Task: estimate the r2SCAN result for ScNi2Si3 (I4/mmm).
Answer: vibrational entropy (50 K) 5.4 J/(mol K), vibrational entropy (100 K) 31.2 J/(mol K), vibrational entropy (200 K) 91.8 J/(mol K), vibrational entropy (298 K) 139.8 J/(mol K), vibrational entropy (600 K) 236.4 J/(mol K) and vibrational entropy (1000 K) 311.4 J/(mol K)

Task: estimate the r2SCAN result for EuZnSbF (P4/nmm).
Answer: vibrational entropy (50 K) 24.8 J/(mol K), vibrational entropy (100 K) 64.4 J/(mol K), vibrational entropy (200 K) 121.6 J/(mol K), vibrational entropy (298 K) 159.2 J/(mol K), vibrational entropy (600 K) 227.2 J/(mol K) and vibrational entropy (1000 K) 278.0 J/(mol K)

Task: estimate the r²SCAN+rVV10 result for MgGa2Te4 (I-4).
Answer: vibrational entropy (50 K) 51.1 J/(mol K), vibrational entropy (100 K) 119.7 J/(mol K), vibrational entropy (200 K) 219.1 J/(mol K), vibrational entropy (298 K) 284.2 J/(mol K), vibrational entropy (600 K) 403.2 J/(mol K) and vibrational entropy (1000 K) 491.4 J/(mol K)

Task: estimate the r2SCAN result for LaCuO2 (P63/mmc).
Answer: vibrational entropy (50 K) 13.2 J/(mol K), vibrational entropy (100 K) 37.6 J/(mol K), vibrational entropy (200 K) 79.2 J/(mol K), vibrational entropy (298 K) 110.4 J/(mol K), vibrational entropy (600 K) 173.6 J/(mol K) and vibrational entropy (1000 K) 223.2 J/(mol K)

Q: What does r²SCAN+U give for MgFeSn2O6 (P1)?
A: The vibrational entropy (50 K) is 8 J/(mol K), the vibrational entropy (100 K) is 37 J/(mol K), the vibrational entropy (200 K) is 111 J/(mol K), the vibrational entropy (298 K) is 179 J/(mol K), the vibrational entropy (600 K) is 329 J/(mol K) and the vibrational entropy (1000 K) is 451 J/(mol K).

Task: estimate the r2SCAN result for Sr2Pt3O8 (R-3m).
Answer: vibrational entropy (50 K) 20 J/(mol K), vibrational entropy (100 K) 68 J/(mol K), vibrational entropy (200 K) 165 J/(mol K), vibrational entropy (298 K) 252 J/(mol K), vibrational entropy (600 K) 446 J/(mol K) and vibrational entropy (1000 K) 603 J/(mol K)

Task: estimate the r2SCAN result for Sr(OH)Cl (strontium hydroxide chloride) (P63mc).
Answer: vibrational entropy (50 K) 11.2 J/(mol K), vibrational entropy (100 K) 34.4 J/(mol K), vibrational entropy (200 K) 74.0 J/(mol K), vibrational entropy (298 K) 103.2 J/(mol K), vibrational entropy (600 K) 161.2 J/(mol K) and vibrational entropy (1000 K) 206.4 J/(mol K)

Q: What does r2SCAN give for IrWO6 (P21/c)?
A: The vibrational entropy (50 K) is 9.6 J/(mol K), the vibrational entropy (100 K) is 34.4 J/(mol K), the vibrational entropy (200 K) is 92.8 J/(mol K), the vibrational entropy (298 K) is 145.6 J/(mol K), the vibrational entropy (600 K) is 261.6 J/(mol K) and the vibrational entropy (1000 K) is 357.6 J/(mol K).

Q: What does r²SCAN+U give for LiCaCrF6 (P-31c)?
A: The vibrational entropy (50 K) is 10.8 J/(mol K), the vibrational entropy (100 K) is 45.9 J/(mol K), the vibrational entropy (200 K) is 126.0 J/(mol K), the vibrational entropy (298 K) is 193.5 J/(mol K), the vibrational entropy (600 K) is 333.9 J/(mol K) and the vibrational entropy (1000 K) is 445.5 J/(mol K).

Q: What does r2SCAN give for AlNbO4 (aluminium niobate) (P2/c)?
A: The vibrational entropy (50 K) is 2.4 J/(mol K), the vibrational entropy (100 K) is 13.8 J/(mol K), the vibrational entropy (200 K) is 49.2 J/(mol K), the vibrational entropy (298 K) is 85.2 J/(mol K), the vibrational entropy (600 K) is 170.4 J/(mol K) and the vibrational entropy (1000 K) is 242.4 J/(mol K).

Task: estimate the r2SCAN result for Ni3AuSi6 (R-3m).
Answer: vibrational entropy (50 K) 21 J/(mol K), vibrational entropy (100 K) 63 J/(mol K), vibrational entropy (200 K) 161 J/(mol K), vibrational entropy (298 K) 240 J/(mol K), vibrational entropy (600 K) 401 J/(mol K) and vibrational entropy (1000 K) 525 J/(mol K)

Q: What does r2SCAN give for orthorhombic potassium cadmium fluoride (KCdF3) (Pnma)?
A: The vibrational entropy (50 K) is 20.0 J/(mol K), the vibrational entropy (100 K) is 58.5 J/(mol K), the vibrational entropy (200 K) is 121.0 J/(mol K), the vibrational entropy (298 K) is 165.0 J/(mol K), the vibrational entropy (600 K) is 248.0 J/(mol K) and the vibrational entropy (1000 K) is 311.0 J/(mol K).